First-principles data

- monoclinic Cs3DySe6Y2 [C2/m]: r2SCAN+rVV10 shifted to the HSE06 gap refractive index at 589 nm (perpendicular to the ab plane) 2.35, refractive index at 589 nm (along a) 2.44, refractive index at 589 nm (along b) 2.44
- trigonal AgF6PbY [P-31c]: r2SCAN shifted to the HSE06 gap with spin–orbit coupling refractive index at 589 nm (across c) 1.62, refractive index at 589 nm (along c) 1.60
- Co3NbO8 [Cc]: r2SCAN+U shifted to the HSE06 gap refractive index at 589 nm (at 21° from c) 2.87, refractive index at 589 nm (at 21° from a) 3.08, refractive index at 589 nm (along b) 3.30
- LiBaMoN3 [Cmcm]: r2SCAN shifted to the HSE06 gap refractive index at 589 nm (along a) 3.39, refractive index at 589 nm (along b) 2.87, refractive index at 589 nm (along c) 3.39
- orthorhombic EuLaO7Zr2 [Imma]: r2SCAN shifted to the HSE06 gap refractive index at 589 nm (along a) 2.04, refractive index at 589 nm (along b) 2.03, refractive index at 589 nm (along c) 2.03
- triclinic niobium(V) oxynitride [P1]: r2SCAN shifted to the HSE06 gap refractive index at 589 nm (at 39° from b) 3.07, refractive index at 589 nm (at 38° from a) 3.12, refractive index at 589 nm (at 23° from c) 3.36
- tetragonal AlPTe4 [P-42c]: r2SCAN+rVV10 shifted to the HSE06 gap refractive index at 589 nm (across c) 4.20, refractive index at 589 nm (along c) 4.44
- monoclinic GeP [C2/m]: r2SCAN+rVV10 shifted to the HSE06 gap refractive index at 589 nm (nearly perpendicular to the bc plane) 3.90, refractive index at 589 nm (along b) 3.89, refractive index at 589 nm (at 4° from c) 4.04
- hexagonal AlBeLa3S7 [P6_3]: r2SCAN shifted to the HSE06 gap refractive index at 589 nm (across c) 2.63, refractive index at 589 nm (along c) 2.58
- monoclinic C11H12N4 [C2/c]: r2SCAN+rVV10 shifted to the HSE06 gap refractive index at 589 nm (at 35° from c) 1.54, refractive index at 589 nm (at 35° from a) 1.84, refractive index at 589 nm (along b) 1.90
- monoclinic K2Cu5(OH)4Cl8·2H2O [Pc]: r2SCAN shifted to the HSE06 gap refractive index at 589 nm (along b) 1.74, refractive index at 589 nm (at 36° from c) 1.80, refractive index at 589 nm (at 38° from a) 1.87
- rhombohedral BaMnO8S2 [R-3]: r2SCAN+U shifted to the HSE06 gap refractive index at 589 nm (across c) 1.69, refractive index at 589 nm (along c) 1.68